Simulation summary

[r2SCAN meta-GGA] HfZn3Ga3 (P4/mmm): net magnetic moment = 0.00 μB/formula unit
[r2SCAN0] K2HfO3 (Pmc21): total magnetic moment = 0.00 μB per formula unit